| formula | symmetry | theory | result |
|---|---|---|---|
| FeRu5Ga6 | Immm | r2SCAN | ρλ product along the least favorable axis 29.0 ×10⁻¹⁶ Ω m² |
| Ni1 Sn1 Y2 | P2₁/m | r2SCAN | ρλ product along the least favorable axis 88.8 ×10⁻¹⁶ Ω m² |
| Au4 Pd4 Sn1 | I4/mmm | r2SCAN | ρλ product along the least favorable axis 15.5 ×10⁻¹⁶ Ω m² |
| In1 Nb2 Pd1 | Pmma | r2SCAN | ρλ product along the least favorable axis 26.8 ×10⁻¹⁶ Ω m² |
| As2 Bi3 La6 Se1 | C2/m | r²SCAN+rVV10 | ρλ product along the least favorable axis 56.7 ×10⁻¹⁶ Ω m² |
| Ga6 Ni5 Sc3 | Pmmn | r2SCAN | ρλ product along the least favorable axis 38.3 ×10⁻¹⁶ Ω m² |
| As1 La1 P1 Rh2 | P4/nmm | r2SCAN | ρλ product along the least favorable axis 35.5 ×10⁻¹⁶ Ω m²; degree of spin polarization of the current 16 % |
| Mo2 P3 | P6̄m2 | r2SCAN | ρλ product along the least favorable axis 228 ×10⁻¹⁶ Ω m² |
| Ag3BO3 | R32 | r2SCAN | ρλ product along the least favorable axis 130 ×10⁻¹⁶ Ω m² |
| Y2CrN3 | Immm | r2SCAN | ρλ product along the least favorable axis 435 ×10⁻¹⁶ Ω m² |
| B4 Rh4 Th1 | P4₂/nmc | r2SCAN | ρλ product along the least favorable axis 28.3 ×10⁻¹⁶ Ω m² |
| As1 Mn5 Rh6 | Immm | r2SCAN | ρλ product along the least favorable axis 21.5 ×10⁻¹⁶ Ω m²; degree of spin polarization of the current 45 % |
| Nb2Zn2Al | Cmmm | r2SCAN | ρλ product along the least favorable axis 16.9 ×10⁻¹⁶ Ω m² |
| Y2NiSn6 | Cmmm | r2SCAN | ρλ product along the least favorable axis 57.8 ×10⁻¹⁶ Ω m² |
| Ce6 O12 Ta1 | R3̄ | r²SCAN+U | ρλ product along the least favorable axis 183 ×10⁻¹⁶ Ω m²; degree of spin polarization of the current 100 % |
| BaLaNi10 | Pmmm | r2SCAN | ρλ product along the least favorable axis 16.6 ×10⁻¹⁶ Ω m²; degree of spin polarization of the current 10 % |
| As1 La6 Sn2 Te3 | C2/m | r²SCAN+rVV10 | ρλ product along the least favorable axis 60.6 ×10⁻¹⁶ Ω m² |
| SrLaZn10 | Pmmm | r2SCAN | ρλ product along the least favorable axis 21.9 ×10⁻¹⁶ Ω m² |
| Ru5 Si3 | Cm | r2SCAN | ρλ product along the least favorable axis 25.7 ×10⁻¹⁶ Ω m²; degree of spin polarization of the current -1 % |
| La3 N1 Sb1 | P4/mbm | r²SCAN+rVV10 | ρλ product along the least favorable axis 19.1 ×10⁻¹⁶ Ω m² |
| Hf4NiRh | I422 | r2SCAN | ρλ product along the least favorable axis 16.1 ×10⁻¹⁶ Ω m² |
| Co2 Fe1 Ti1 | P4/mmm | r2SCAN | ρλ product along the least favorable axis 16.5 ×10⁻¹⁶ Ω m²; degree of spin polarization of the current 55 % |
| Co5 Fe1 | P6̄2m | r2SCAN | ρλ product along the least favorable axis 8.28 ×10⁻¹⁶ Ω m²; degree of spin polarization of the current 68 % |
| Ir5 Pt1 V2 | Amm2 | r2SCAN | ρλ product along the least favorable axis 14.6 ×10⁻¹⁶ Ω m² |
| Eu5Re2O12 | C2/m | r2SCAN | ρλ product along the least favorable axis 248 ×10⁻¹⁶ Ω m²; degree of spin polarization of the current 100 % |
| Si3 Sr2 Zn5 | P4mm | r2SCAN | ρλ product along the least favorable axis 62.8 ×10⁻¹⁶ Ω m² |
| Al7 Cu4 Y3 | C2/m | r2SCAN | ρλ product along the least favorable axis 24.6 ×10⁻¹⁶ Ω m² |
| Ir1 Ru1 V2 | Immm | r2SCAN | ρλ product along the least favorable axis 24.3 ×10⁻¹⁶ Ω m² |
| Ta5 V1 W4 | P4/mmm | r2SCAN | ρλ product along the least favorable axis 17.4 ×10⁻¹⁶ Ω m² |
| Mg1 Ni10 Sc1 | Pmmm | r2SCAN | ρλ product along the least favorable axis 12.5 ×10⁻¹⁶ Ω m²; degree of spin polarization of the current 17 % |
| EuIrGe2 | Cmcm | r2SCAN | ρλ product along the least favorable axis 26.3 ×10⁻¹⁶ Ω m² |
| Ba3 Bi1 | P2₁/m | r²SCAN+rVV10 | ρλ product along the least favorable axis 342 ×10⁻¹⁶ Ω m²; degree of spin polarization of the current -24 % |